Computed values

Within r2SCAN-L, Nb1 O8 Ti2 V1 [P2/m, monoclinic] ((001) in-plane biaxial strain of +1.5%) is found to have a magnetic moment of 0.17 μB per atom. TaNi4 [R-3m] was studied in r²SCAN, where its magnetic moment equals 0.48 μB per atom. Within TASK, the (110) surface of CoPt4Zn [P4/mmm] (7.7 Å film) is found to have a magnetic moment of 0.52 μB per atom. C3 Mn4 Ti2 Zn3 [C2/c, monoclinic] was studied in r²SCAN, where its magnetic moment equals 0.00 μB per atom. Fe4 Mn1 Pt3 [Pm, monoclinic] was studied in BLYP, where its magnetic moment equals 0.00 μB per atom. Ba2 Bi1 Rh4 Sn3 [P-4m2, tetragonal] was studied in r²SCAN, where its magnetic moment equals 0.03 μB per atom. Mo6 S8 Yb1 [R-3, rhombohedral] was studied in r²SCAN, where its magnetic moment equals 0.04 μB per atom. F6 Ni1 Sn1 [R-3, rhombohedral] was studied in N12-SX, where its magnetic moment equals 0.25 μB per atom.